DFT results

| formula | symmetry | case | theory | remark | result |
|---|---|---|---|---|---|
| Au5Cu3Sn8 | P3m1 | Pb substituting for Sn (site 6 of 8), 1 in 24 | PET-MAD-S 1.6 (machine-learned potential) | - | substitution energy 0.14 eV |
| monoclinic C3H5KN4O3S | P21/c | - | r2SCAN+rVV10 shifted to the HSE06 gap | - | onset of direct absorption at 1 per μm 6.67 eV; calculated onset above band gap 0.75 eV; onset of direct absorption at 10 per μm 6.87 eV; direct absorption at 589 nm 0.00 per μm; efficiency of an ideal solar cell 0.5 μm thick by direct absorption 0.0 % |
| tetragonal Ca3Mn2AmO8 | P4mm | - | r2SCAN+U | - | volume 12.1 Å³ per atom |
| tetragonal CaY2Cu | P4/mmm | - | vdW-DF2 | - | calculated band gap 0.00 eV |
| Mg2CdZn2Se5 | Imm2 | (152) surface, ending in Mg2CdZn2Se5 over Mg2CdZn2Se5 | r2SCAN+rVV10 | - | mean surface energy 0.56 J/m²; mean tensile surface stress averaged over directions 0.2 N/m |
| monoclinic Na6Ge2Se7 | C2/c | - | HSE06 | - | calculated least direct gap 2.68 eV; calculated band gap with spin-orbit coupling 2.63 eV |
| orthorhombic BaGdAgSe2S | Cmcm | - | r2SCAN+rVV10 | - | magnetic moment 0.00 μB per atom |
| hexagonal ZrO | P-62m | at 600 K | r2SCAN | metallic, and in good metals electrons carry most of the heat; the lattice part leaves out scattering by electrons, so may be too high | lattice thermal conductivity (a) 17 W/(m K); lattice thermal conductivity (b) 17 W/(m K); lattice thermal conductivity (c) 18 W/(m K) |
| trigonal Pt2IrTe6 | P-31m | - | r2SCAN+rVV10 | - | electrons per atom (filled shells, Pt 5d) 8.8; band centre from the Fermi level (filled shells, Pt 5d) -4.09 eV; electrons per atom (filled shells, Ir 5d) 8.1; band centre from the Fermi level (filled shells, Ir 5d) -2.99 eV; electrons per atom (filled shells, Te 5s) 1.9; band centre from the Fermi level (filled shells, Te 5s) -11.82 eV |
| orthorhombic NiCr2Te2 | Ibam | - | r2SCAN+rVV10 | - | nearest neighbours (Ni–Ni) 2.46 Å; nearest neighbours (Cr–Cr) 2.55 Å; nearest neighbours (Ni–Te) 2.61 Å |
| tetragonal La4YGa5(110) surface | P4/mmm | 7.8 Å thick | PBEsol | - | density of states within about 0.2 eV of the Fermi level 1.155 states/eV per atom |
| monoclinic ordered Cd0.8Hg0.2Te0.4Se0.6 | Cm | +3% biaxial (100) strain at constant perpendicular cell length | PBEsol | - | calculated band gap 0.00 eV |
| Sr3Al2Ge2 | Immm | - | r2SCAN | - | formation energy -0.60 eV per atom |
| a-Zr0.67Si0.33O1.41N0.4 | - | - | r2SCAN+rVV10 | a learned potential made the glass; this method failed its lab check; its conductivities tend to be low | Allen-Feldman thermal conductivity (100 K) 0.436 W/(m K); Allen-Feldman thermal conductivity (150 K) 0.615 W/(m K); Allen-Feldman thermal conductivity (200 K) 0.743 W/(m K); Allen-Feldman thermal conductivity (250 K) 0.835 W/(m K); Allen-Feldman thermal conductivity (400 K) 0.987 W/(m K); Allen-Feldman thermal conductivity (500 K) 1.04 W/(m K) |
| trigonal Zr3Ag2Zn4 | P-3m1 | - | r2SCAN | - | formation energy -0.18 eV per atom |
| tetragonal LaZrSn | I4/mmm | - | r2SCAN | - | sizes of spin moments (with spin-orbit coupling, La) 0.29 μB; sizes of spin moments (with spin-orbit coupling, Zr) 0.70 μB; net spin moment (with spin-orbit coupling) 1.83 μB per formula unit |